Calculated properties

## ordered PtGe0.5Si0.5 (Pmn21, #31)
PBEsol results
unit-cell volume: 124.3 Å³
number of atoms in the cell: 8
volume per atom: 15.53 Å³

## Pb2ClF5 (I4mm, #107)
PET-MAD-S 1.6 (machine-learned potential) results
cell volume V (16 atoms): 395.4 Å³

## MnCu5 (Cmmm, #65)
r2SCAN+rVV10 results
volume of the unit cell: 142.4 Å³
number of atoms in the cell: 12

## half-Heusler MnNiSb
PBE results
unit-cell volume (Z = 4): 206.4 Å³

## Eu2BeGe3 (P6/mmm)
r2SCAN results
conventional cell volume: 256.3 Å³
number of formula units Z: 2

## PN9 (R-3)
r2SCAN+D3(BJ) results
unit cell volume (hexagonal axes, 60 atoms): 885.5 Å³

## Mg3Y2CuAu (Amm2, #38)
r2SCAN+rVV10 results
volume of the conventional unit cell: 321.7 Å³
number of formula units Z: 2

## Ta2HfAl9 (Fmmm, #69)
MACE-MPA-0 (machine-learned potential) results
unit cell volume (48 atoms): 756.1 Å³
volume per atom: 15.75 Å³

## marcasite FeS2 (Pnnm, #58)
PBEsol results
cell volume V (Z = 2): 77.90 Å³
volume per atom: 12.98 Å³

## MoN2 (P63/mmc, #194)
AM05 results
unit-cell volume: 56.02 Å³
number of atoms in the cell: 6

## Ba2Ag2SO3 (Fmmm)
PBEsol results
cell volume V (Z = 4): 599.3 Å³

## MgGeAsP (I212121, #24)
PET-OMat-S (machine-learned potential) results
unit cell volume: 384.0 Å³
number of atoms in the cell: 16

## CeVO4Cl (C2/m, #12)
r2SCAN results
unit cell volume (Z = 4): 465.1 Å³

## KLaSi2O6 (Fm-3m, #225)
r2SCAN results
cell volume V (Z = 4): 392.2 Å³

## LiYFe2Te4 (P2/m, #10)
r2SCAN results
unit-cell volume: 204.0 Å³
number of formula units Z: 1
volume per atom: 25.50 Å³

## Ba4ScU3O12 (C2/m)
r2SCAN+U results
unit cell volume: 1315 Å³
number of atoms in the cell: 80